Simulation summary

formula  theory  remark  vibrational entropy S_vib at 300 K [k_B per atom]  ZPE [meV per atom]
amorphous Si94Ca6 oxynitride with 80% N  r2SCAN+rVV10  a learned potential made the glass  1.30  108